Calculations on Gd5In3O (I4/mcm) with DFT (r2SCAN) yield a volume of the conventional unit cell (Z = 4) of 970.6 Å³ and a volume per atom of 26.96 Å³. Calculations on PtPd2NiSi4 (Pm) with PET-OMat-S (machine-learned potential) yield a volume of the conventional unit cell of 115.5 Å³ and a number of atoms in the cell of 8. With DFT (r2SCAN), we obtain for intermetallic Mg2PdPt6 (#136) a volume of the conventional unit cell (Z = 2) of 275.2 Å³. With BEEF-vdW, we obtain for HfNiSi3 (hafnium nickel silicide) (#65) a volume of the conventional unit cell of 297.8 Å³, a number of formula units Z of 4 and a volume per atom of 14.89 Å³. With DFT (r2SCAN), we obtain for intermetallic Sc2CoCuGa4 (#38) a volume of the conventional unit cell of 248.0 Å³ and a number of atoms in the cell of 16. Calculations on Sb4TeS5 (#26) with r2SCAN+D4 yield a volume of the conventional unit cell of 545.0 Å³ and a number of formula units Z of 2. With DFT (PBEsol), we obtain for ZnSnGe2O7 (#5) a volume of the conventional unit cell (Z = 2) of 270.7 Å³. With DFT (r2SCAN), we obtain for diamond-cubic Ge (Fd-3m) a volume of the conventional unit cell of 182.6 Å³ and a number of atoms in the cell of 8. Calculations on intermetallic NiAl2 (#71) with DFT-LDA yield a volume of the conventional unit cell of 81.18 Å³ and a number of atoms in the cell of 6. With DFT (PBEsol), we obtain for Ba6ZrS8 (barium zirconium sulfide) (#225) a volume of the conventional unit cell of 1908 Å³ and a number of atoms in the cell of 60. With MACE-MPA-0 (machine-learned potential), we obtain for CaAg2GaS4 (calcium silver gallium sulfide) (#121) a volume of the conventional unit cell (Z = 2) of 340.6 Å³. Calculations on LuRh3B2 (lutetium rhodium boride) (#191) with DFT (PBE) yield a volume of the conventional unit cell (Z = 1) of 78.48 Å³ and a volume per atom of 13.08 Å³.